DFT results

According to DFT-r2SCAN, monoclinic SrP7 (P21/c, no. 14) has a centre of the most intense infrared absorption band of 135 cm⁻¹, an intensity of the strongest infrared line of 75.6 km/mol, a ΣI_IR of 649 km/mol and a wavenumber of the highest-lying longitudinal polar phonon of 478 cm⁻¹. According to r2SCAN + spin-orbit coupling, orthorhombic ZnCd2Se2S (Cmc21, no. 36) has a Seebeck coefficient at zero doping and T = 900 K of -641 μV/K. At the DFT-r2SCAN level, chalcopyrite AlGaP2 shows a root-mean-square displacement of Ga along one axis at 0 K of 0.042 Å, a root-mean-square displacement of Al along one axis at 0 K of 0.051 Å and a root-mean-square displacement of P along one axis at 0 K of 0.047 Å. According to r2SCAN+U, rhombohedral Mn3YRa4O12 (R-3m, no. 166) has a formation enthalpy of -2.65 eV atom⁻¹.